{"compound": "Ba2BiVO6", "space_group": "Cmc21, orthorhombic", "method": "r²SCAN", "mean on site force constant (Ba) [N/m]": 101, "mean on site force constant (Bi) [N/m]": 232, "mean on site force constant (V) [N/m]": 806, "mean on site force constant (O) [N/m]": 185}
{"compound": "AgCuSbO4", "space_group": "Imma, orthorhombic", "method": "r2SCAN+U", "field gradient Vzz (Ag) [×10²¹ V/m²]": 5.34, "field gradient's asymmetry (Ag)": 0.97, "field gradient Vzz (Cu) [×10²¹ V/m²]": -11.0, "field gradient's asymmetry (Cu)": 0.30, "quadrupole coupling size (Cu) [MHz]": 58.7, "highest NQR line (Cu) [MHz]": 29.8}
{"compound": "Zr2Fe2Ni5", "space_group": "C2/m, monoclinic", "method": "r²SCAN", "states at the Fermi level per eV per atom of its element (Zr 4d)": 0.63, "states at the Fermi level per eV per atom of its element (Fe 3d)": 0.53, "states at the Fermi level per eV per atom of its element (Ni 3d)": 0.37}
{"compound": "CuSbOSe", "space_group": "Aem2", "method": "r2SCAN with spin–orbit coupling", "valence spin splitting [meV]": 20, "conduction spin splitting [meV]": 16, "conduction spin splitting coefficient α [eV Å]": 0.28}
{"compound": "MnV2Br6", "space_group": "C2/m", "method": "r2SCAN+U+rVV10 shifted to the HSE06 gap", "refractive index at 589 nm (at 27° from a)": 1.97, "refractive index at 589 nm (along b)": 2.05, "refractive index at 589 nm (at 43° from c)": 2.05}
{"compound": "P42/mnm MoO2(100) on Fm-3m Cu(111), fit 4", "method": "r2SCAN+rVV10", "work of separation [J/m²]": 0.954, "shortest distance across [Å]": 1.98, "contact potential [eV]": 1.42}
{"compound": "amorphous Si68B26Mg6 oxide", "method": "r2SCAN+rVV10", "remark": "a learned potential made the glass", "density [g/cm³]": 2.237, "Young's modulus [GPa]": 58.9, "mean coordination of the cations": 3.79, "mean bond length [Å]": 1.598, "formation energy [eV/atom]": -2.85}
{"compound": "Li2HfTeO6", "space_group": "R3, rhombohedral", "method": "HSE", "theoretical least direct gap [eV]": 5.50}
{"compound": "Co8Pt", "space_group": "I4/mmm, tetragonal", "method": "TM", "net moment [μB per atom]": 1.60}
{"compound": "Sr6Co2RuO12", "space_group": "C2/m, monoclinic", "method": "r2SCAN+U", "plasma frequency [eV]": 1.04, "rms Fermi velocity [×10⁵ m/s]": 1.65, "lowest plasma frequency [eV]": 0.23, "highest plasma frequency [eV]": 1.34}
{"compound": "CeRuH4", "space_group": "Cmcm", "method": "r²SCAN", "mean Bader charge (Ce) [e]": 1.79, "mean Bader charge (Ru) [e]": -0.03, "mean Bader charge (H) [e]": -0.44}
{"compound": "Ti4GaN2S", "space_group": "P-6m2, hexagonal", "method": "GGA-PBEsol", "bulk modulus [GPa]": 180}